Computed values

With r2SCAN meta-GGA, we obtain for In1 Li1 Lu1 Pt1 (space group No. 216) a net moment of 0.00 μB/formula unit. Calculations on Hf2 O9 Ta2 (space group No. 2) with DFT (PBE) yield a net moment of 0.00 μB/formula unit. With r2SCAN meta-GGA, we obtain for SrZr2O5 (space group P-62m) a net moment of 0.00 μB/formula unit. Calculations on Ag1 Fe2 O6 V1 (space group No. 43) with DFT (PBE) yield a net moment of 0.00 μB/formula unit.